Calculated properties

wurtzite GaN in P63mc, P on N's site next to Si on Ga's site by HSE06 hybrid DFT => total magnetic moment in charge state +1 0 μB
HfZrRu2 in Fm-3m by r2SCAN meta-GGA => spectral position of the reflectivity minimum 450 nm, reflectance at the local minimum of the reflection spectrum 47 %
CuAu2Zn4 in R-3m by r2SCAN meta-GGA => volume 16 A^3/atom
marcasite-type NiSe<sub>2</sub>, T/K = 300 by r2SCAN meta-GGA => lattice heat conductivity 11 W/mK, κ<sub>lat</sub> without phonon-isotope scattering 12 W/mK, κ<sub>ph</sub> with boundary scattering for 100 nm grains 7.6 W/mK, thermal diffusivity due to phonons 5.1 mm²/s, isochoric heat capacity per unit volume 2.11 MJ/(m³ K), anharmonic phonon linewidth as a percentage of phonon frequency (weighted by heat capacity) 0.71
KInP2S7 in C2, holes by HSE06+SOC => absolute Seebeck coefficient S(T = 600 K) at doping level N = 1e+18 cm⁻³ 705 uV/K, absolute Seebeck coefficient S(T = 600 K) at doping level N = 1e+19 cm⁻³ 506 uV/K, absolute Seebeck coefficient S(T = 600 K) at doping level N = 1e+20 cm⁻³ 308 uV/K, absolute Seebeck coefficient S(T = 600 K) at doping level N = 1e+21 cm⁻³ 116 uV/K
ε-TiO, biaxially strained by -1.5% in the (0001) plane by PBEsol+DMFT => maximum long-time d-shell magnetic moment in the paramagnetic phase 0.029 μB, largest unscreened (instantaneous) d-shell local moment 1.472 μB, quasiparticle mass enhancement factor m*/m<sub>b</sub> 1.210
Bi2Te2BrCl in P3m1 by r2SCAN+rVV10 => electron effective mass in the ab plane 0.17 m₀, effective electron mass in the c direction 0.96 m₀
Cu<sub>3</sub>VS<sub>4</sub>(110) on a rhombohedral LaAlO<sub>3</sub>(10-14) substrate by r2SCAN+rVV10 => ideal work of separation (W<sub>sep</sub>) 1.03 J m⁻², d<sub>min</sub> (film–substrate) 1.93 angstrom
orthorhombic Mg<sub>2</sub>ZnSeS<sub>2</sub> in Cmc2<sub>1</sub>, orthorhombic by r2SCAN meta-GGA => E(VB) − E(VB−1) 0.00 eV
monoclinic Ca<sub>6</sub>Ga<sub>2</sub>O in P2<sub>1</sub>/c, monoclinic, (010) surface, Ca-terminated, with Ca and Ga beneath by r2SCAN meta-GGA => work function Φ 2.4 eV
trigonal Ca<sub>3</sub>Cu<sub>2</sub>Zn<sub>2</sub>As<sub>4</sub> in P-3m1, trigonal, T/K = 300 by r2SCAN meta-GGA => intragranular κ<sub>lat</sub> along the a axis (grain size 100 nm) 3.5 W/mK, b-axis lattice thermal conductivity of a single 100 nm grain 3.5 W/mK, lattice thermal conductivity along the c axis within a single 100 nm grain 1.2 W/mK
bct Si in I4/mmm by GLLB-SC => calculated band-gap energy 0.5 eV; vs measured: Si (crystalline, Fd-3m): band gap 1.1 eV
ZnVO3 in C2/c by r2SCAN+U => band gap pressure coefficient -10.0 meV/GPa, calculated derivative of the band gap with respect to ln V 1.74 eV, calculated derivative of the smallest direct gap with respect to ln V 1.82 eV, d ln μ/d ln V of the magnetic moment μ 0.36, bulk modulus −V(∂P/∂V) 174 GPa
LaFe2C2 in I4/mmm by r2SCAN meta-GGA => formation enthalpy -0.1 eV atom⁻¹
rhombohedral HfS<sub>2</sub> in R-3m, rhombohedral, ultrathin sheet, 1L nanosheet by rVV10 => energy of cleavage 0.3 J m⁻²
Pb3Bi(PO4)3 in Cc by HSE06+D3 => calculated band-gap energy 5.2 eV